DFT results

compound & symmetry & theory & remark & result \\
\hline
rhombohedral erbium oxyfluoride & - & r²SCAN & - & volume of the unit cell (hexagonal axes, Z = 6) 226.8 Å³; volume per atom 12.60 Å³ \\
FeNi$_{4}$Al & C2/m & MACE-MPA-0 (machine-learned potential) & - & volume of the unit cell (Z = 2) 138.0 Å³; volume per atom 11.50 Å³ \\
Hg2V2O7 & C2/m & PBEsol & - & volume of the unit cell 322.3 Å³; number of formula units Z 2; volume per atom 14.65 Å³ \\
MgZn$_{2}$O$_{3}$ & P3m1 & vdW-DF & - & volume of the unit cell 76.90 Å³; number of atoms in the cell 6 \\
hafnium gold nitride Hf₃AuN & Pm3̄m, #221 & PET-OMat-S (machine-learned potential) & - & volume of the unit cell 85.25 Å³; number of formula units Z 1; volume per atom 17.05 Å³ \\
GaBNP & P3m1 & r²SCAN & - & volume of the unit cell (Z = 1) 47.22 Å³ \\
ordered Al$_{0.25}$Ga$_{0.75}$Te$_{0.5}$S$_{0.25}$Se$_{0.25}$ & Cm & PET-OMAD-S+D3(BJ) (machine-learned potential) & - & volume of the unit cell 800.7 Å³; number of atoms in the cell 32 \\
Ti$_{5}$Tl & Cmmm & r²SCAN & - & volume of the unit cell 217.4 Å³; number of atoms in the cell 12; volume per atom 18.12 Å³ \\
AuCuSn$_{2}$ & P$\bar{6}$m2 & PBEsol & - & volume of the unit cell (8 atoms) 162.6 Å³ \\
Cs$_{2}$PdAt$_{2}$Cl$_{4}$ & I4/mmm & r2SCAN+rVV10 & - & volume of the unit cell (Z = 2) 598.1 Å³ \\
selenium tetrachloride (SeCl$_{4}$) & P2$_{1}$2$_{1}$2$_{1}$ & LDA & - & volume of the unit cell 444.1 Å³; number of formula units Z 4 \\
ordered HfSi$_{0.5}$Ge$_{0.5}$O$_{4}$ & I$\bar{4}$m2 & r²SCAN & - & volume of the unit cell 268.8 Å³; number of atoms in the cell 24 \\
Ge$_{4}$Si$_{5}$C$_{5}$ & Cm & GFN1-xTB (tight binding) & doubtful: it relaxed to a cell whose proportions differ from the given one's by over 8% & volume of the unit cell 411.3 Å³; number of formula units Z 2; volume per atom 14.69 Å³ \\
barium lutetium iron oxide BaLuFe₄O₇ & I4̄, #82 & MACE-MPA-0 (machine-learned potential) & - & volume of the unit cell 369.4 Å³; number of atoms in the cell 26; volume per atom 14.21 Å³ \\
HfIrCoGa & F$\bar{4}$3m & PBEsol & - & volume of the unit cell (16 atoms) 231.5 Å³ \\
SrMnCoP$_{2}$ & I$\bar{4}$m2 & PET-OMat-S (machine-learned potential) & - & volume of the unit cell 168.5 Å³; number of atoms in the cell 10 \\